When Ba2 Bi4 Ca3 [P2$_1$/c] is calculated with r2SCAN+rVV10, the B/G is 1.50, the speed of longitudinal sound waves is 3.13 km/s, the transverse sound velocity is 1.86 km/s, the average sound velocity is 2.06 km/s, the Debye temperature (Θ$_D$) is 186 K and the minimal lattice thermal conductivity (k$_{min}$) is 0.35 W/m·K.